Calculated properties

According to r²SCAN, Ag2MgGeS4 (#31) has a theoretical Eg of 1.5 eV.